Task: estimate the r2SCAN meta-GGA result for Y4NiRu3 intermetallic [I4/mmm].
Answer: shear modulus 49.0 GPa, Young's modulus 128 GPa, Poisson ratio 0.30, density 7.65 g/cm³, hydrostatic bulk modulus 109 GPa and universal anisotropy index 0.22

Task: estimate the r2SCAN meta-GGA result for the sodium manganese neptunium selenide Na2MnNpSe4 [P2/m].
Answer: hole mass (along b) 0.75 m_e, hole mass (at 3° from [101]) 1.5 m_e and hole mass (at 7° from [10−1]) 34 m_e

Task: estimate the HSE06 hybrid DFT result for chalcopyrite GaCuS2 (biaxially strained by +1.5% in the (001) plane) (remark: doubtful: two programs disagree under PBEsol).
Answer: longest distance from S to its first shell of neighbours 2.342 Å

Q: What does r2SCAN meta-GGA give for the copper gallium aluminum selenide Cu3GaAl2Se6 [C2]?
A: The electron Frohlich coupling is 0.201, the electron polaron binding is 7.3 meV, the electron polaron mass is 0.15 m_e, the hole Frohlich coupling is 0.421, the hole polaron binding is 15 meV and the mean longitudinal polar phonon is 36 meV.

Q: What does r2SCAN with HSE06 band edges give for a Ta-on-In antisite defect in strontium indium tantalum oxide Sr2InTaO6 [C2/m]?
A: The zero phonon line (hole capture at charge +1) is 4.88 eV, the relaxation energy (hole capture at charge +1) is 0.88 eV, the mean phonon energy (hole capture at charge +1) is 87 meV, the lower bound on the Huang Rhys factor (hole capture at charge +1) is 10.1, the classical barrier to nonradiative capture (hole capture at charge +1) is 4.59 eV and the emission peak if radiative (hole capture at charge +1) is 4.01 eV.

Task: estimate the r2SCAN+rVV10 result for C16H18CdN12O2S2 [P-1].
Answer: formation energy -0.1 eV per atom

Task: estimate the r2SCAN meta-GGA result for MgAg4Ga4 intermetallic [C2/m].
Answer: bulk modulus 68 GPa

Q: What does r2SCAN+rVV10 give for MgInSnBi intermetallic [P4mm]?
A: The calculated band gap with spin-orbit coupling is 0.00 eV.

Q: What does r2SCAN+rVV10 give for the actinium chloride AcCl3 [P63/m]?
A: The vibrational free energy (50 K) is 27 meV/atom, the vibrational free energy (100 K) is 22 meV/atom, the vibrational free energy (200 K) is 1 meV/atom, the vibrational free energy (298 K) is -32 meV/atom, the vibrational free energy (600 K) is -175 meV/atom and the vibrational free energy (1000 K) is -425 meV/atom.

Task: estimate the r2SCAN meta-GGA result for LaYNi intermetallic [P21/m].
Answer: shear modulus 18.9 GPa, Young's modulus 48.7 GPa, Poisson ratio 0.29, density 5.89 g/cm³, hydrostatic bulk modulus 36.3 GPa and universal anisotropy index 1.8

Q: What does DFT-LDA give for the magnesium tin oxide MgSnO3 [Pnma]?
A: The calculated smallest direct gap is 2.072 eV.

Q: What does HSE06 hybrid DFT give for CePdSn intermetallic [Pnma]?
A: The calculated band gap is 0.0 eV.

Q: What does r2SCAN-L give for Al2In3As3Sb2 [R3m] (ε_biax = +3% in the (10-10) plane, all other strains zero)?
A: The calculated band gap is 0.0 eV.

Q: What does r2SCAN+rVV10 give for the gallium chromium telluride GaCr3Te8 [P-3m1]?
A: The density is 6.55 g/cm³, the energy above competing phases is 77 meV/atom, the cohesive energy is 3.15 eV/atom and the states at Fermi level is 0.43 per eV per atom.

Q: What does PET-OMAD-S (machine-learned potential) give for MgRbAsCl6 [P312]?
A: The lowest optical phonon at the zone centre (negative if imaginary) is 48.30 cm⁻¹.

Task: estimate the SCAN result for Ni2CuIn intermetallic [I4/mmm].
Answer: density of states within about 0.2 eV of the Fermi level 0.358 states/eV per atom and mean Fermi velocity 6.761 10⁵ m/s

Q: What does r2SCAN meta-GGA give for the lanthanum magnesium platinum silicide LaMg2PtSi [I4mm]?
A: The interband ε2 (3 eV) is 11 and the interband ε2 (5 eV) is 7.1.

Q: What does HSE06 hybrid DFT give for the thallium dysprosium selenide TlDySe2 [R-3m]?
A: The undoped conductivity over relaxation time (a, 900 K) is 0.00022 ×10¹⁸ per Ω m s and the undoped conductivity over relaxation time (c, 900 K) is 0.00035 ×10¹⁸ per Ω m s.

Task: estimate the r2SCAN meta-GGA result for the lanthanum copper antimonide LaCu4Sb3 [P4/mmm].
Answer: absorption of a small sphere in water (400 to 700 nm) 13 μm²/μm³ and absorption of a small sphere in water (700 to 1350 nm) 4.3 μm²/μm³

Task: estimate the r2SCAN meta-GGA result for the titanium tantalum antimonide Ti2TaSb [P4/mmm].
Answer: resistivity from phonons at 300 K (in the basal plane) 27.72 μΩ cm, resistivity from phonons at 300 K (along c) 20.23 μΩ cm, electron-phonon coupling constant λ 0.297 and electrons' mean free path at 300 K 5.805 nm

Task: estimate the r2SCAN meta-GGA result for the thallium molybdenum oxide Tl2MoO6 [P63/mcm].
Answer: magnetic moment 0.0 μB per atom

Q: What does r2SCAN meta-GGA give for the (001) surface plane of hafnium aluminum silicide Hf4Al11Si [Pmmm] (terminated by 2 Al, with HfAl beneath)?
A: The work function is 4.2 eV.

Q: What does DFT-LDA give for a two-dimensional crystal of CuAs2Se [P3m1] (2-layer)?
A: The density of states within about 0.2 eV of the Fermi level is 0.453 states/eV per atom.

Task: estimate the r2SCAN+U result for the copper platinum chromium oxide CuPtCrO6 [C2/c].
Answer: magnetic moment 0.1 μB per atom